DFT results

antifluorite Na₂Te(111) deposited on orthorhombic SrCaSi(100) | r2SCAN+rVV10 | separation work 0.891 J/m² | closest atomic contact across the interface 3.03 Å | interfacial dipole shift -0.198 eV
Fm-3m VN(100) on Fdd2 Y3Ge5(001) | r2SCAN+rVV10 | separation work 1.49 J/m² | closest atomic contact across the interface 2.05 Å | contact potential -0.596 eV
Pd(111) deposited on IrO₂(110) | r2SCAN+rVV10 | ideal work of separation (W_sep) 2.24 J/m² | work of adhesion (lesser of the work of separation and twice the metal surface energy) 2.24 J/m² | contact angle θ 79 deg | interface spacing 1.62 Å
orthorhombic PtGe₂(010) deposited on orthorhombic As₂SO₆(001) | r2SCAN+rVV10 (remark: this method failed a lab check: work of separation) | separation work 0.30 J/m²
orthorhombic perovskite YScO₃(001) deposited on NaCl-type KH(110) | r2SCAN+rVV10 | separation work 1.04 J/m² | closest atomic contact across the interface 2.24 Å | interfacial dipole shift 1.94 eV
cubic SrO(100) deposited on orthorhombic ScAlN₂(110) [wurtzite (10-10)], coincidence cell 3 | r2SCAN+rVV10 | separation work 1.16 J/m² | closest atomic contact across the interface 1.88 Å | interfacial dipole shift -1.75 eV
L12 PaIr₃(110) deposited on body-centered cubic W(110) | r2SCAN+rVV10 | separation work 5.95 J/m² | closest atomic contact across the interface 2.54 Å | contact potential -0.253 eV
Cmcm ZrSi(010) on R-3m Bi(01-12), fit 4 | r2SCAN+rVV10 | separation work 0.930 J/m² | closest atomic contact across the interface 2.76 Å | contact potential 0.483 eV